{"compound": "RbGe3As3", "space_group": "Pnma", "system": "Rb vacancy, in the growth that favours it most", "method": "r2SCAN+rVV10 with HSE06 band edges", "formation energy at the VBM for charge state 0 [eV]": 0.69, "formation energy at the VBM for charge state -1 [eV]": 0.75}
{"compound": "Fe₄MoRu", "space_group": "F4̄3m", "method": "DFT (r2SCAN)", "lightness in the CIE L*a*b* color space": 83, "CIE 1976 a* coordinate": 1, "CIE 1976 b* coordinate": 1, "CIELAB chroma C*": 1}
{"compound": "Mn2CrGeS6", "space_group": "R3", "system": "neutral Cu interstitial, 30-atom cell, from the pure elements", "method": "r2SCAN+rVV10", "remark": "doubtful: it includes the strain energy of another functional's geometry", "defect formation energy [eV]": 0.09}
{"compound": "Co2FeAl4", "space_group": "I4mm", "method": "vdW-DF-cx", "remark": "doubtful: it includes the strain energy of another functional's geometry", "heat of formation [eV/atom]": -0.27}
{"compound": "SrPtSi", "space_group": "P213", "method": "DFT (r2SCAN)", "electron–phonon coupling constant λ": 0.16, "partial λ of the lowest three phonon branches relative to λ_tot [%]": 17, "superconducting transition temperature [K]": 0.00, "anisotropic Tc [K]": 0.00, "electronic heat capacity coefficient renormalised by electron-phonon coupling [mJ/(K² mol of formula units)]": 1.4, "electronic density of states N(EF) for both spin directions [per eV per atom]": 0.17}
{"compound": "NaH₃N₃C₃O₃Cl", "space_group": "R3m", "system": "(0001) plane strained biaxially by -1.5%", "method": "DFT (r2SCAN)", "wavenumber of the lowest-lying optical phonon at the Brillouin zone centre (negative if imaginary) [cm⁻¹]": 41.69, "average electronic part of the relative permittivity": 2.302, "long-wavelength refractive index n∞ averaged over polarisation directions": 1.517, "birefringence Δn (ne − no)": -0.234}
{"compound": "Na₂O₇P₂Pd", "space_group": "C2/c", "system": "sodium on the palladium site (Na_Pd)", "method": "r2SCAN with HSE06 band edges", "remark": "further charges may be stable", "ε(-/0) − Ev [eV]": 1.49, "Ec − ε(-/0) [eV]": 2.21}
{"compound": "CsFO₃S", "space_group": "P2₁/c", "method": "DFT (r2SCAN)", "max. phonon frequency [cm⁻¹]": 1334, "highest Γ-point LO phonon wavenumber [cm⁻¹]": 1334, "mean phonon frequency [cm⁻¹]": 415, "equivalent Debye temperature for the first phonon frequency moment [K]": 796, "largest frequency gap in the phonon band structure [cm⁻¹]": 336, "zero-point energy correction [meV/atom]": 77.2}
{"compound": "Nd₂O₁₂W₃", "space_group": "C2/c", "method": "hybrid DFT (HSE06)", "density [g/cm^3]": 6.85, "energy relative to competing phases [meV/atom]": -23, "experimental value": "density 7030 kg/m³, or 7.03 g/cm³"}
{"compound": "Ni₆Pr₁₂Zn", "space_group": "Im3̄", "method": "DFT (r2SCAN)", "photon-energy span of the hyperbolic band [eV]": 0.00, "C*": 2, "lightness L*": 79, "a* (redness/greenness)": 1, "CIELAB yellow-blue coordinate b*": 1, "minimum ħω_p over polarizations [eV]": 2.17}
{"compound": "BaSb₂", "space_group": "P2₁/m", "method": "hybrid DFT (HSE06)", "density of electronic states g(E) within roughly 0.4 eV on either side of the Fermi level [states/eV per atom]": 0.110}
{"compound": "AuCl₆Cs₂I", "space_group": "I4/mmm", "method": "r2SCAN+rVV10", "E_hull [meV/atom]": 72, "cohesive energy [eV/atom]": 2.68, "density [g/cm^3]": 4.11, "ΔHf (incl. SOC) [eV/atom]": -1.208}
{"compound": "NiB(111) on top of SrAu₂O₄(100)", "method": "r2SCAN+rVV10", "remark": "this method failed a lab check: work of separation", "ideal work of separation [J m-2]": 4.14}
{"compound": "AgZn3GaS5", "space_group": "P1", "system": "Mg on Ga's site, site 1a at 0.01 0.19 0.6, in the growth that favours it most", "method": "r2SCAN with HSE06 band edges", "remark": "further charges may be stable", "formation energy at the VBM for charge state +1 [eV]": 1.11, "formation energy at the VBM for charge state 0 [eV]": 1.08, "formation energy at the VBM for charge state -1 [eV]": 1.46}
{"compound": "C22H13F", "space_group": "P21", "method": "hybrid DFT (HSE06)", "calculated smallest valence-to-conduction band separation at the same k-point [eV]": 3.33, "calculated band gap including spin-orbit coupling [eV]": 3.09}
{"compound": "Ag₃CoY₄", "space_group": "P4/mmm", "method": "DFT (r2SCAN)", "heat of formation [eV/atom]": -0.27}
{"compound": "Cu₉H₂O₂₀P₄(010) surface", "space_group": "P1̄", "system": "O-terminated, with CuO beneath", "method": "DFT (r2SCAN)", "local magnetic moment of the topmost Cu atoms [μB]": 0.61}
{"compound": "Cd₂SeTe₂Zn", "space_group": "Cmc2₁", "method": "DFT (PBEsol)", "CBM effective mass [m_0]": 0.07}
{"compound": "Sc4Ag2ZnGa", "space_group": "R-3m", "method": "DFT (r2SCAN)", "lightness in the CIE L*a*b* color space": 72, "CIE 1976 a* coordinate": 1, "CIE 1976 b* coordinate": 0.00, "CIELAB chroma C*": 1}
{"compound": "Se₂Ta", "space_group": "R3̄m", "method": "r2SCAN+rVV10", "Ta 5d PDOS at EF (states/eV/Ta atom)": 1.18, "Se 4p PDOS at EF (states/eV/Se atom)": 0.20}
{"compound": "amorphous Ga2O3", "system": "Hf on Ga's site, mean over sites", "method": "DFT (r2SCAN)", "remark": "the same calculation in HSE06 failed its lab check; a learned potential made the glass", "ε(-/+) − Ev [eV]": 2.95}
{"compound": "MoNi", "space_group": "Pmma", "system": "same cell size and shape as MoPt", "method": "hybrid DFT (HSE06)", "density of electronic states g(E) within roughly 0.2 eV on either side of the Fermi level [states/eV per atom]": 0.639, "Fermi-surface average of vF [10⁵ m/s]": 4.004}
{"compound": "H₆Li₂O₆Pt", "space_group": "P3̄", "system": "mobile holes (h⁺)", "method": "r2SCAN+SOC", "remark": "The holes are so heavy that they may hop rather than move in bands, which the calculation assumes", "900 K Seebeck coefficient when doped to 1e+18 carriers per cubic centimeter [uV/K]": 848, "900 K Seebeck coefficient when doped to 1e+19 carriers per cubic centimeter [uV/K]": 650, "900 K Seebeck coefficient when doped to 1e+20 carriers per cubic centimeter [uV/K]": 451, "900 K Seebeck coefficient when doped to 1e+21 carriers per cubic centimeter [uV/K]": 249}
{"compound": "BiRh₂Te₂", "space_group": "P6₃/mmc", "method": "r2SCAN+rVV10", "EFG tensor eigenvalue Vzz for Te [×10²¹ V/m²]": -7.89, "ηQ(Te)": 0.00}
{"compound": "WMoRhCu", "space_group": "Pmmm", "system": "on the lattice of WMoRhPt", "method": "GAM", "density of electronic states g(E) within roughly 0.2 eV on either side of the Fermi level [states/eV per atom]": 1.089, "Fermi-surface average of vF [10⁵ m/s]": 3.149, "free-carrier plasma energy averaged over all directions [eV]": 5.451, "direction-averaged ρλ [10⁻¹⁶ Ω m²]": 6.999}
{"compound": "Fe3CoMnNi", "space_group": "P4mm", "system": "+0.8% biaxial strain in the (001) plane", "method": "rMS-RPBEl", "net spin moment [μB/atom]": 1.90}
{"compound": "MoO₆Te", "space_group": "R3̄", "system": "fluorine-for-oxygen substitution (F_O)", "method": "r2SCAN with HSE06 band edges", "ε(-/+) − Ev [eV]": 2.71, "Ec − ε(-/+) [eV]": 0.17}
{"compound": "Li2In2SiSe6", "space_group": "Cc", "system": "Si on In's site, site 4a at 0.02 0.4 0.31, in the growth that favours it most", "method": "r2SCAN+rVV10 with HSE06 band edges", "remark": "further charges may be stable", "formation energy at the VBM for charge state +1 [eV]": -0.94, "formation energy at the VBM for charge state -1 [eV]": 3.64}
{"compound": "GeLa₁₂Si₅", "space_group": "Immm", "method": "DFT (r2SCAN)", "plasma frequency ωp [eV]": 1.25, "square root of the mean-square Fermi velocity [×10⁵ m/s]": 1.59, "figure of merit ρ0λ [×10⁻¹⁶ Ω m²]": 55.3, "smallest principal plasma frequency [eV]": 1.19, "maximum plasma frequency [eV]": 1.29, "ρλ product along the best axis [×10⁻¹⁶ Ω m²]": 50.8}
{"compound": "LiNiN", "space_group": "Pmc21", "method": "hybrid DFT (HSE06)", "calculated energy gap [eV]": 2.20}
{"compound": "ordered In₀.₁₂₅Al₀.₈₇₅N", "space_group": "Cm", "system": "magnesium-for-indium substitution (Mg_In)", "method": "hybrid DFT (HSE06)", "remark": "further charges may be stable", "300 K emission peak width (FWHM) for capture of a CBM electron by the 0 charge state [eV]": 0.54}
{"compound": "CdAlSbSe", "space_group": "R3m", "system": "(11-20) surface, ending in CdAlSbSe over CdAlSbSe", "method": "r2SCAN+rVV10", "direction-averaged surface stress (tensile positive) [N/m]": 0.4}